Experimental results

Na (A1, Fm-3m, 4 atoms per cell, incomplete transformation by working at -253 C) by measurement -> cell volume 153.1 Å³
TiCr2 (α, C15, MgCu2 type, Fd-3m, 24 atoms per cell, Cr-rich side of homogeneity range) by measurement -> cell volume 331.1 Å³